Na3Sc2SbSe6 (space group C2/m) by r2SCAN shifted to the HSE06 gap -> refractive index in the long-wavelength limit 2.71, high-frequency dielectric constant 7.35, optical constant n at 589 nm 3.05, static electronic birefringence 0.305, Δn(589 nm) 0.506, direct optical absorption onset E_onset at 1 μm⁻¹ 2.73 eV